With r²SCAN, we obtain for Sc6Mn2In (Immm) a Sc 3d partial density of states at the Fermi level per eV per Sc atom of 0.85, a Mn 3d partial density of states at the Fermi level per eV per Mn atom of 0.55, an In 5s partial density of states at the Fermi level per eV per In atom of 0.011 and an In 5p partial density of states at the Fermi level per eV per In atom of 0.27. With r²SCAN, we obtain for NiAu6Zn2 (C2/m) a CIE L* of 88, an a* (CIELAB colour) of -2, a CIELAB b* (+ yellow, − blue) of 14 and a C*ab of 14. With the RPA on the volume (on r2SCAN's orbitals), we obtain for La3InO6 (R-3) a RPA equilibrium volume of 16.86 Å^3/atom. Calculations on Li4Y3ScTe8 (R-3m) with r2SCAN+rVV10 yield an atomic volume of 28 Å^3/atom. Calculations on CsN2H5S2O6 (P212121) with r2SCAN+rVV10 yield a calculated minimum vertical gap between the valence and conduction bands of 5.88 eV. Calculations on TlCaNdCl6 (P-31c) with r2SCAN+rVV10 (remark: 4f levels left out) yield a ΔE_hull of 72 meV per atom, a D_calc of 3.46 g/cm^3 and a ΔHf (incl. SOC) of -2.355 eV/atom. With r2SCAN+U, we obtain for NaMnCrF6 (P321) a Curie temp. of 13 K, a magnetic transition temperature (MFA) of 31 K, a paramagnetic Curie–Weiss temperature of 18 K, an energy width of the spin-wave spectrum of 9.0 meV, a spin stiffness D of 5.5 meV Å² and an Aex of 0.11 pJ/m. In experiments on NaMnCrF6 (P321), the Curie temperature is 21 K. Calculations on CoNiAs (P4/nmm) with PBEsol+DMFT yield a largest screened d-shell local moment in the paramagnetic phase of 0.069 μ_B, a maximum instantaneous local moment of a d shell of 1.390 μ_B and a quasiparticle mass enhancement of 1.438. Calculations on Co2MnSe4 (Fd-3m) with r²SCAN yield a ΔE_hull of 28 meV per atom, a cohesive energy (E_coh) of 3.74 eV/atom and a D_calc of 6.15 g/cm^3. Calculations on MnAl2Si(10-10) surface (P63/mmc) (a half layer of Si termination above MnAl2) with r²SCAN yield a work function φ of 4.5 eV. Calculations on C8H6ClNO2 (P212121) with r2SCAN+rVV10 yield a ⟨q_Bader⟩(C) of 0.38 e, a ⟨q_Bader⟩(H) of 0.16 e, a ⟨q_Bader⟩(O) of -1.20 e, a ⟨q_Bader⟩(N) of -1.38 e and a ⟨q_Bader⟩(Cl) of -0.25 e. Calculations on Sr2PtSi3 (Fmmm) with r²SCAN yield a mean Sr Bader volume of 19.0 Å³, a mean Pt Bader volume of 30.9 Å³ and a mean Si Bader volume of 23.2 Å³. Calculations on Ba2InAlSe5(010) surface (Cmc21) (In termination above Se) with r2SCAN+rVV10 yield an energy of filled surface states above the top of the valence band of 0.55 eV and a scalar surface stress ½ Tr f (positive if tensile) of 0.0 N/m. Calculations on GeC (germanium carbide) (P63/mmc) with DFT-LDA yield a wavenumber of the lowest-lying optical phonon at the Brillouin zone centre (negative if imaginary) of 27.02 1/cm. Calculations on electron carriers in O3-nickel dioxide with r2SCAN+U with spin–orbit coupling yield a Seebeck coefficient (1e+18 cm⁻³ doping, 600 K) of -736 uV/K, a Seebeck coefficient (1e+19 cm⁻³ doping, 600 K) of -538 uV/K, a Seebeck coefficient (1e+20 cm⁻³ doping, 600 K) of -341 uV/K and a Seebeck coefficient (1e+21 cm⁻³ doping, 600 K) of -161 uV/K. Calculations on CaSnO2S (P4mm) (300 K) with r²SCAN yield a lattice thermal conductivity κL of an individual 100 nm crystallite along the a axis of 10 W m⁻¹ K⁻¹, a lattice thermal conductivity along the b axis within a single 100 nm grain of 10 W m⁻¹ K⁻¹ and a phonon thermal conductivity in the c direction inside one 100 nm grain of 4.2 W m⁻¹ K⁻¹. Calculations on RbIn3 (P4/mmm) with r²SCAN yield an atomic volume of 45 Å^3/atom. Calculations on In substituting for Cd in MgCd2ZnTe4 (I-4) (2b site (0, 0, 0.5), under growth conditions most favorable to the defect) with r2SCAN+rVV10 with HSE06 band edges yield a formation energy at the VBM for charge state +1 of -0.91 eV and a formation energy at the VBM for charge state -1 of 2.91 eV. Calculations on Y5BS4 (C2/m) with r²SCAN yield a ΔEf of -2.0 eV/atom. With r²SCAN, we obtain for Ca10(AsO4)6Se (P-3) a Vzz(As) of -2.59 ×10²¹ V/m², an arsenic electric field gradient (EFG) asymmetry parameter of 0.24, an As quadrupolar coupling constant CQ (absolute value) of 19.5 MHz, a highest-frequency As NQR line of 9.83 MHz, a Vzz(Se) of 6.82 ×10²¹ V/m² and a selenium electric field gradient (EFG) asymmetry parameter of 0.00. Calculations on BaAuScTe3 (C2/m) with r2SCAN+rVV10 yield a density of states at the Fermi level with spin-orbit coupling of 0.008 per eV per atom. With r2SCAN with HSE06 band edges, we obtain for NiSi on a CdTe(001) substrate (remark: this method failed a lab check: a barrier's change between two contacts on one III–V crystal; this method failed a lab check: a barrier's change between two nitrides or other such compounds on Si or Ge) an Ec − EF at the interface of 0.513 eV and an EF − Ev at the interface of 0.730 eV. With r²SCAN, we obtain for CsTlPb(CO3)AtF (R3m) an atomic volume of 26 Å^3/atom. Calculations on a vacant Sn site in tetragonal rutile tin dioxide with PBE0 (remark: the host may rearrange around v_Sn(-1); v_Sn can rearrange into a lower defect) yield a metastable (-1/-2) level relative to the valence band maximum of 2.70 eV. Calculations on ScGe2SbTe5 (P3m1) ((0001) in-plane biaxial strain of +2%) with rev-vdW-DF2 yield a calculated VBM–CBM gap of 0.3 eV. With r2SCAN+rVV10, we obtain for NaTlZnCl4 (P21/m) an electron m* (∥ c) of 0.70 m_e, an effective mass of electrons along the crystallographic b axis of 1.1 m_e and an effective electron mass along a* of 2.7 m_e. With a dielectric-dependent hybrid with spin–orbit coupling, we obtain for KNbO3/BaZr0.25Ge0.75O3 on KNbO3(001) a valence-band edge of the first layer above that of the second layer of -0.162 eV, a calculated bandgap of the first layer of 2.889 eV and a calculated bandgap of the second layer of 3.749 eV. Calculations on Mg6CoVO8 (P4/mmm) with r2SCAN+U yield a shear modulus of 123 GPa, an elastic modulus (E) of 299 GPa, a Poisson ratio of 0.21, a D_calc of 4.20 g/cm^3, a bulk modulus of 172 GPa and an AU of 0.03. Calculations on Na2V3O5(PO4)2 (Pccn) with r2SCAN+U yield a hole effective mass along b of 21 m_e and a mh* (∥ a) of 27 m_e. With HSE, we obtain for Mg substituting for Si neighboring N substituting for O in alpha-quartz silica (P3221) (remark: Mg_Si–N_O can rearrange into a lower defect; the host may rearrange around Mg_Si(+1); a lower state of Mg_Si(+1) may be missing) an association energy ((Mg(Si)–N(O))^+2 formed from Mg(Si)^+1 + N(O)^+1, positive means attraction) of 4.66 eV. With r²SCAN, we obtain for Y4PdZn2Al (R-3m) a ρph(300 K) in the ab plane of 41.19 μΩ-cm, a c-axis ρe-ph at 300 K of 45.72 μΩ-cm, a λe-ph of 0.395 and an electronic mean free path at T = 300 K of 4.779 nm. With r2SCAN with HSE06 band edges, we obtain for a Ge-on-Ca antisite in Ca2GeO4 (calcium orthogermanate) (Pnma) (4a site at x = 0, y = 0, z = 0, growth conditions giving the lowest defect formation energy) (remark: further charges may be stable) a formation energy at the VBM for charge state +2 of -4.66 eV, a formation energy at the VBM for charge state +1 of -1.09 eV and a formation energy at the VBM for charge state 0 of 1.67 eV.